DFT results

crystal; space group; theory; result
Y4In; C2/m; r²SCAN; site moments (In) -0.06 μB
CeAcB2O6; #15; r2SCAN+U; site moments (Ce) 0.94 μB
Ni3MnSr2As4; #115; r²SCAN; site moments (Mn) 3.85 μB
AlMnMg14; #187; r²SCAN; site moments (Mn) 4.28 μB